A15 Nb₃Au was studied in PBEsol+DMFT, where its γ equals 20.568 mJ/(mol K²). In experiments on it, the Sommerfeld coefficient is 22.84 mJ/(mol K²) (A15).

Within PBEsol+DMFT, monoclinic Mn₄CoIr₇ (C2) (remark: not the ground state) is found to have a γ of 77.40 mJ/(mol K²).

tetragonal CoPt₂Zn (P4mm) was studied in PBEsol+DMFT, where its γ equals 56.28 mJ/(mol K²).

trigonal WTiSiC₃ (P3m1) was studied in PBEsol+DMFT, where its γ equals 7.140 mJ/(mol K²).

Within PBEsol+DMFT, tetragonal NbCo₄Ti₅ (P4/mmm) (at a pressure of 3 GPa) is found to have a γ of 43.93 mJ/(mol K²).

HfGa2-type TiAl₂ (at a pressure of 15 GPa) was studied in PBEsol+DMFT, where its γ equals 2.322 mJ/(mol K²).

Within PBEsol+DMFT, rhombohedral SrCuF₆ (R-3m) is found to have a γ of 29.408 mJ/(mol K²).

Within PBEsol+DMFT, monoclinic La₃Ru₂Pb₃ (C2/m) is found to have a γ of 12.736 mJ/(mol K²).

tetragonal TiFeCoSi (P4₂22) was studied in PBEsol+DMFT, where its γ equals 15.524 mJ/(mol K²).

monoclinic CoRuP₂ (P2₁/m) (uniaxially strained by +0.5% along [010]) was studied in PBEsol+DMFT, where its γ equals 2.752 mJ/(mol K²).

Co5WSi4 (P4/mmm) was studied in PBEsol+DMFT, where its γ equals 35.20 mJ/(mol K²).

Within PBEsol+DMFT, cubic Co₂GaGe (Fm-3m) is found to have a γ of 27.248 mJ/(mol K²).

orthorhombic W₃Mo₄ (Fmm2) (uniaxially strained by -1.6% along [001]) was studied in PBEsol+DMFT, where its γ equals 9.583 mJ/(mol K²).

trigonal HfTiVTe₆ (P3m1) ((0001) in-plane biaxial strain of +1.6%) was studied in PBEsol+DMFT, where its γ equals 41.067 mJ/(mol K²).

Within PBEsol+DMFT, monoclinic Zr₂VS₄Te₂ (Cm) (shear strain of +4.5% between the [010] and [001] directions) is found to have a γ of 39.420 mJ/(mol K²).

TaNbIr6 (P-3m1) (2 + 2 superlattice) was studied in PBEsol+DMFT, where its γ equals 7.392 mJ/(mol K²).

Within PBEsol+DMFT, tetragonal BaNiZnAs₂ (I-4m2) is found to have a γ of 9.185 mJ/(mol K²).

TiAs (P-6m2) was studied in PBEsol+DMFT, where its γ equals 11.794 mJ/(mol K²).

MgRhCo2C (P4/mmm) was studied in PBEsol+DMFT, where its γ equals 21.735 mJ/(mol K²).

Within PBEsol+DMFT, orthorhombic TaRh₅ (Cmmm) is found to have a γ of 12.372 mJ/(mol K²).

cubic Ti₃Sn (Pm-3m) was studied in PBEsol+DMFT, where its γ equals 18.464 mJ/(mol K²).

orthorhombic HfWTi₂Si₄ (Pmm2) was studied in PBEsol+DMFT, where its γ equals 11.128 mJ/(mol K²).

Within PBEsol+DMFT, hexagonal Fe₆GaGe (P-6m2) (under biaxial strain of -3% in the (0001) plane, other dimensions fixed) is found to have a γ of 180.00 mJ/(mol K²).

Within PBEsol+DMFT, IrCo2NiAl4 (R-3m) is found to have a γ of 30.336 mJ/(mol K²).